Computed values

With HSE06 hybrid DFT, we obtain for Ca16Hf15TeO48 in P1, #1 a calculated electronic band gap Eg with SOC included of 4.96 eV.

With HSE06 hybrid DFT, we obtain for YAuSn in P6_3mc, #186 a calculated electronic band gap Eg with SOC included of 0.00 eV.

With r2SCAN meta-GGA, we obtain for IrGa2Ge in Cmcm a calculated electronic band gap Eg with SOC included of 0.00 eV.

With r2SCAN+rVV10, we obtain for TaRuS4 in Pmn2_1, #31 a calculated electronic band gap Eg with SOC included of 0.00 eV.

With HSE06+D3, we obtain for CaIn2P2 in R-3m, #166 a calculated electronic band gap Eg with SOC included of 1.23 eV and an energy relative to the most stable decomposition products of -49 meV atom⁻¹.

Calculations on ScPt3 in P63/mmc with r2SCAN meta-GGA yield a calculated electronic band gap Eg with SOC included of 0.00 eV.

With r2SCAN meta-GGA, we obtain for ZrTa in P4/nmm, #129 a calculated electronic band gap Eg with SOC included of 0.00 eV.

Calculations on Cs3Hg2CdBr9 in P-3m1, #164 with r2SCAN+rVV10 yield a calculated electronic band gap Eg with SOC included of 0.00 eV.

With r2SCAN meta-GGA, we obtain for Sr2Pd5Sn4 in Fmmm a calculated electronic band gap Eg with SOC included of 0.00 eV.

When Hf5Ge3 (P63/mcm) is measured, the band gap is 0 eV (metallic, no gap). With r2SCAN meta-GGA, we obtain for Hf5Ge3 in P6_3/mcm, #193 a calculated electronic band gap Eg with SOC included of 0.00 eV.

Calculations on a random alloy of Hg0.629Cd0.371Te in F-43m with HSE06 hybrid DFT yield a calculated electronic band gap Eg with SOC included of 0.25 eV and a calculated bandgap bowing coefficient b of 0.10 eV.

Calculations on a substitutionally disordered alloy of (Ga0.25Rh0.75)2O3 in R-3c, #167 with HSE06 hybrid DFT yield a calculated electronic band gap Eg with SOC included of 2.92 eV.

With HSE06 hybrid DFT, we obtain for Y3SnN2 in P63/mmc a calculated electronic band gap Eg with SOC included of 0.00 eV.

Calculations on Sc2MgSn in P4/mmm, #123 with r2SCAN meta-GGA yield a calculated electronic band gap Eg with SOC included of 0.00 eV.

Calculations on a random alloy of Cu2CdSi0.25Ge0.75S4 in Pmn21 with HSE06 hybrid DFT yield a calculated electronic band gap Eg with SOC included of 1.81 eV and a calculated bandgap bowing coefficient b of 0.13 eV.

With HSE06 hybrid DFT, we obtain for Sc4CTe2Se in P2/m, #10 a calculated electronic band gap Eg with SOC included of 0.00 eV.